Crystal  Symmetry  Functional  Result
Li3B13N14  P1  r²SCANh  cell volume 576.0 Å³; number of atoms in the cell 60
ReBe₃  Pm-3m  PBEsol  conventional cell volume (Z = 1) 38.04 Å³
Mn₅Co₃  Cmmm  OFR2  unit cell volume (Z = 2) 173.0 Å³
α-copper indium diselenide  -  revPBE  unit cell volume (16 atoms) 418.4 Å³; volume per atom 26.15 Å³
CaWO4  P2/c  PBEsol  unit cell volume (Z = 2) 153.3 Å³; volume per atom 12.77 Å³
Al2GaP3  P3m1  GFN1-xTB (tight binding)  unit cell volume (6 atoms) 130.6 Å³
KYC₈O₈  P4/mcc  r2SCAN  conventional cell volume (36 atoms) 444.6 Å³
BaSr₂AlP₃  Cmce  r²SCAN+rVV10  conventional cell volume (56 atoms) 1556 Å³